Computed values

- orthorhombic BiSrO2Br in Cmcm, substitutional N on the O site: DD-RSH-CAM (2+/3+) CTL above the VBM 1.02 eV, (2+/3+) CTL below the CBM 4.25 eV, (1−/0) CTL above the VBM 2.32 eV, (1−/0) CTL below the CBM 2.95 eV
- orthorhombic AuAgBa4O6 in Cmcm, Ba-site vacancy, 8e site (0.35, 0, 0): r2SCAN with HSE06 band edges (remark: further charges may be stable) (2−/1−) CTL above the VBM 0.64 eV, (2−/1−) CTL below the CBM 2.42 eV
- rhombohedral Ba6SrZrB6O18 in R-3, Ba-site vacancy: r2SCAN with HSE06 band edges (remark: further charges may be stable) (2−/1−) CTL above the VBM 1.90 eV, (2−/1−) CTL below the CBM 3.98 eV
- Ba3Sr3Sb2N2 in P63/mmc, C on Sb's site, site 2a at 0 0 0: HSE06 (0/1+) CTL above the VBM 0.52 eV, (0/1+) CTL below the CBM 0.83 eV, (1−/0) CTL above the VBM 0.85 eV, (1−/0) CTL below the CBM 0.50 eV
- Ag2SeO3 in P21/c, O vacancy, site 4e at 0.31 0.22 0.81: DD-RSH-CAM (remark: further charges may be stable; From another starting structure this defect rearranged the whole cell, so a lower form exists, its energies are upper limits, and its levels may be wrong) (1+/2+) CTL above the VBM 1.93 eV, (1+/2+) CTL below the CBM 2.67 eV, (0/1+) CTL above the VBM 2.45 eV, (0/1+) CTL below the CBM 2.15 eV
- corundum (Al2O3), complex formed by substitutional C on the Al site and substitutional C on the O site: PBE0 (remark: the host may rearrange around C_Al–C_O(+7); C_Al–C_O(+7) may not be converged; C_Al–C_O(+5) may not be converged; the host may rearrange around C_Al–C_O(+5); a level of C_Al–C_O may be missing) (5+/7+) CTL above the VBM 0.42 eV
- MgMoN2 in P63/mmc, Mg on Mo's site: HSE06 (2−/1−) CTL above the VBM 0.36 eV, (2−/1−) CTL below the CBM 0.88 eV
- orthorhombic PdCuSbS3 in P212121, Sb-site vacancy: r2SCAN with HSE06 band edges (remark: further charges may be stable) (2−/1+) CTL above the VBM 0.50 eV, (2−/1+) CTL below the CBM 0.84 eV, (3−/2−) CTL above the VBM 1.04 eV, (3−/2−) CTL below the CBM 0.30 eV
- tetragonal InCuSiS4 in I-4, substitutional Sn on the In site: DD-RSH-CAM (0/1+) CTL above the VBM 2.26 eV, (0/1+) CTL below the CBM 1.13 eV, (1−/0) CTL above the VBM 2.42 eV, (1−/0) CTL below the CBM 0.98 eV
- BaCa(CO3)2 in P21/m, La on Ba's site: DD-RSH-CAM (1−/1+) CTL above the VBM 6.90 eV, (1−/1+) CTL below the CBM 2.54 eV, (2−/1−) CTL above the VBM 8.15 eV, (2−/1−) CTL below the CBM 1.29 eV, (3−/2−) CTL above the VBM 8.37 eV, (3−/2−) CTL below the CBM 1.07 eV
- trigonal ZnMgSe2 in P3m1, Zn-on-Se antisite defect, Wyck. 1a, frac. coords. 0 0 0.62: r2SCAN+rVV10 with HSE06 band edges (remark: further charges may be stable) (1+/2+) CTL above the VBM 1.43 eV, (1+/2+) CTL below the CBM 1.34 eV, (0/1+) CTL above the VBM 1.85 eV, (0/1+) CTL below the CBM 0.93 eV, (1−/0) CTL above the VBM 2.40 eV, (1−/0) CTL below the CBM 0.38 eV
- quartz-type GeO2, substitutional Ga on the Ge site: r2SCAN with HSE06 band edges (1−/0) CTL above the VBM 2.24 eV, (1−/0) CTL below the CBM 3.23 eV
- tetragonal WSc2O6 in P42/mnm, interstitial H: DD-RSH-CAM (remark: further charges may be stable) (0/1+) CTL above the VBM 3.77 eV, (0/1+) CTL below the CBM 1.10 eV
- Sr4SbAsO in I4mm, Sb vacancy: DD-RSH-CAM (2+/3+) CTL above the VBM 0.02 eV, (2+/3+) CTL below the CBM 1.93 eV, (1+/2+) CTL above the VBM 0.81 eV, (1+/2+) CTL below the CBM 1.14 eV, (0/1+) CTL above the VBM 1.94 eV, (0/1+) CTL below the CBM 0.01 eV
- sodalite-type Al6Ca4O13, native Al interstitial: DD-RSH-CAM (remark: further charges may be stable) (2+/3+) CTL above the VBM 4.69 eV, (2+/3+) CTL below the CBM 3.29 eV, (1+/2+) CTL above the VBM 6.12 eV, (1+/2+) CTL below the CBM 1.86 eV
- rhombohedral TaBa3NaO6 in R-3c, substitutional Ti on the Ta site: r2SCAN with HSE06 band edges (0/1+) CTL above the VBM 1.03 eV, (0/1+) CTL below the CBM 3.89 eV, (1−/0) CTL above the VBM 1.18 eV, (1−/0) CTL below the CBM 3.74 eV
- trigonal Mo2WTe2Se4 in P3m1, Se-site vacancy, Wyck. 1a, frac. coords. 0 0 0.39: r2SCAN+rVV10 with HSE06 band edges (1−/0) CTL above the VBM 0.55 eV, (1−/0) CTL below the CBM 0.31 eV
- a-Al2HfO5, substitutional Si on the Al site, mean across sites: HSE06 (remark: this method failed its lab check; a learned potential made the glass) (1−/0) CTL above the VBM 4.26 eV, (1−/0) CTL below the CBM 1.47 eV, (1−/1+) CTL above the VBM 4.59 eV, (1−/1+) CTL below the CBM 1.14 eV
- tetragonal Ga2ZnGeN4 in I-42m, Ga-on-Ge antisite defect: r2SCAN with HSE06 band edges (remark: further charges may be stable) (1−/0) CTL above the VBM 0.43 eV, (1−/0) CTL below the CBM 2.56 eV
- monoclinic AlICl6 in P21, substitutional Se on the Cl site, Wyck. 2a, frac. coords. 0.31 0.71 0.47: r2SCAN+rVV10 with HSE06 band edges (remark: further charges may be stable) (1−/0) CTL above the VBM 2.10 eV, (1−/0) CTL below the CBM 1.33 eV
- triclinic SrZrP2O8 in P-1, native Zr interstitial: r2SCAN with HSE06 band edges (2−/1−) CTL above the VBM 6.04 eV, (2−/1−) CTL below the CBM 0.05 eV
- orthorhombic Ga2GeO5 in Pnnm, O-site vacancy, 4g site at (0.07, 0.14, 0): HSE06 (remark: further charges may be stable; The perfect crystal gains by a distortion that a defect or a carrier set off in another calculation, so it is probably unstable at 0 K, and these numbers are for the undistorted form) (0/2+) CTL above the VBM 3.40 eV, (0/2+) CTL below the CBM 1.08 eV
- rhombohedral Nb7TaLi8O24 in R3, Nb-site vacancy, 9b position, fractional coordinates 0.17, 0.83, 0.11: HSE06 (remark: further charges may be stable) (2+/3+) CTL above the VBM 0.94 eV, (2+/3+) CTL below the CBM 4.19 eV, (0/2+) CTL above the VBM 1.41 eV, (0/2+) CTL below the CBM 3.72 eV, (5−/0) CTL above the VBM 2.50 eV, (5−/0) CTL below the CBM 2.63 eV
- Ca2Hf7O16 in R-3, Cl on O's site, site 18f at 0.01 0.29 0.96: HSE06 (1−/1+) CTL above the VBM 4.53 eV, (1−/1+) CTL below the CBM 1.45 eV